Sr₂RhPtAl₄ in Amm2, #38
functional: r²SCAN
11 component of the elastic stiffness tensor in Voigt notation: 124 GPa
12 component of the elastic stiffness tensor in Voigt notation: 58.5 GPa
13 component of the elastic stiffness tensor in Voigt notation: 33.5 GPa
22 component of the elastic stiffness tensor in Voigt notation: 153 GPa
23 component of the elastic stiffness tensor in Voigt notation: 22.4 GPa
33 component of the elastic stiffness tensor in Voigt notation: 83.2 GPa

FeOCl in Pmmn, #59
functional: r2SCAN+U+rVV10
11 component of the elastic stiffness tensor in Voigt notation: 159 GPa
12 component of the elastic stiffness tensor in Voigt notation: 54.4 GPa
13 component of the elastic stiffness tensor in Voigt notation: 15.1 GPa
22 component of the elastic stiffness tensor in Voigt notation: 155 GPa
23 component of the elastic stiffness tensor in Voigt notation: 15.2 GPa
33 component of the elastic stiffness tensor in Voigt notation: 33.6 GPa